r2SCAN+rVV10 run on Ba2AgBi [Fm-3m] finished: maximum phonon wavenumber = 105 cm⁻¹, highest zone-center longitudinal optical phonon frequency = 101 cm⁻¹, DOS-weighted average phonon frequency ωav = 63 cm⁻¹, Debye temp. (from avg. phonon frequency) = 121 K, largest frequency gap in the phonon band structure = 0 cm⁻¹, zero-point energy (ZPE) = 11.8 meV per atom
r2SCAN+U+rVV10 run on Cs2NaVCl6 [Fm-3m, #225] finished: maximum phonon wavenumber = 345 cm⁻¹, highest zone-center longitudinal optical phonon frequency = 344 cm⁻¹, DOS-weighted average phonon frequency ωav = 145 cm⁻¹, Debye temp. (from avg. phonon frequency) = 277 K, largest frequency gap in the phonon band structure = 30 cm⁻¹, zero-point energy (ZPE) = 26.9 meV per atom
r²SCAN run on Rh2O3(II)-type aluminum oxide finished: maximum phonon wavenumber = 901 cm⁻¹, highest zone-center longitudinal optical phonon frequency = 901 cm⁻¹, DOS-weighted average phonon frequency ωav = 494 cm⁻¹, Debye temp. (from avg. phonon frequency) = 947 K, largest frequency gap in the phonon band structure = 0 cm⁻¹, zero-point energy (ZPE) = 91.8 meV per atom; vs measured: Al2O3 (phase not stated): Debye temperature = 923 K
r²SCAN run on NaI3O8 [P-4, #81] finished: maximum phonon wavenumber = 836 cm⁻¹, highest zone-center longitudinal optical phonon frequency = 833 cm⁻¹, DOS-weighted average phonon frequency ωav = 328 cm⁻¹, Debye temp. (from avg. phonon frequency) = 630 K, largest frequency gap in the phonon band structure = 76 cm⁻¹, zero-point energy (ZPE) = 61.1 meV per atom
r2SCAN+rVV10 run on PdSnSe3 [C2/m, #12] finished: maximum phonon wavenumber = 264 cm⁻¹, DOS-weighted average phonon frequency ωav = 147 cm⁻¹, Debye temp. (from avg. phonon frequency) = 283 K, largest frequency gap in the phonon band structure = 16 cm⁻¹, zero-point energy (ZPE) = 27.4 meV per atom, specific heat at constant volume at 298 K = 0.256 J/(g K)
r²SCAN run on LiBO2 [I-42d] finished: maximum phonon wavenumber = 1211 cm⁻¹, highest zone-center longitudinal optical phonon frequency = 1211 cm⁻¹, DOS-weighted average phonon frequency ωav = 613 cm⁻¹, Debye temp. (from avg. phonon frequency) = 1176 K, largest frequency gap in the phonon band structure = 0 cm⁻¹, zero-point energy (ZPE) = 114.1 meV per atom
r²SCAN run on Rb2AgGaF6 [Fm-3m] finished: maximum phonon wavenumber = 545 cm⁻¹, DOS-weighted average phonon frequency ωav = 203 cm⁻¹, Debye temp. (from avg. phonon frequency) = 389 K, largest frequency gap in the phonon band structure = 74 cm⁻¹, zero-point energy (ZPE) = 37.7 meV per atom, specific heat at constant volume at 298 K = 0.484 J/(g K)
r²SCAN run on YAlO3 (yttrium orthoaluminate) [R-3c, #167] finished: maximum phonon wavenumber = 790 cm⁻¹, highest zone-center longitudinal optical phonon frequency = 790 cm⁻¹, DOS-weighted average phonon frequency ωav = 401 cm⁻¹, Debye temp. (from avg. phonon frequency) = 769 K, largest frequency gap in the phonon band structure = 0 cm⁻¹, zero-point energy (ZPE) = 74.6 meV per atom